{"compound": "MgCrB4", "space_group": "Pbam", "method": "r2SCAN", "net moment [μB/formula unit]": 0.00}
{"compound": "CoNiAgIr", "space_group": "Pmm2", "method": "vdW-DF-cx", "remark": "another spin order may be lower", "total magnetic moment [μB/formula unit]": 2.68}